Computed values

With SCAN, we obtain for forsterite (Mg2SiO4) an E_form of -3.12 eV per atom. In experiments on it, the formation enthalpy is -2178.5 kJ/mol (forsterite, 298 K).
With TPSS, we obtain for ordered Sn1.5Ge3.5C [Cm, monoclinic] (remark: doubtful: it includes the strain energy of another functional's geometry) an E_form of 0.40 eV per atom.
Calculations on FrRbTiSe3 [C2/m] with r²SCAN+rVV10 yield an E_form of -1.45 eV per atom.
Calculations on Ba5V4O15 [P-3m1, trigonal] with r2SCAN yield an E_form of -2.95 eV per atom.
Calculations on Mg3Cr2O8 [C2221, orthorhombic] with r²SCAN+U yield an E_form of -2.37 eV per atom.
With SevenNet-0 (machine-learned potential), we obtain for MnCo2S4 [P-1] (remark: not the ground state) an E_form of -0.49 eV per atom.
Calculations on ordered In0.5Al0.5P0.5Sb0.5 [P21/m, monoclinic] with PBEsol yield an E_form of -0.11 eV per atom.
Calculations on C2H8N10O4 [P21/c, monoclinic] with r²SCAN+rVV10 yield an E_form of -0.09 eV per atom.